DFT results

PtNiGa (P6_3/mmc, #194) was studied in hybrid DFT (HSE06), where its theoretical bandgap energy equals 0.00 eV. RbCu2IBr2 (P21/m) was studied in r2SCAN+rVV10, where its theoretical bandgap energy equals 2.29 eV.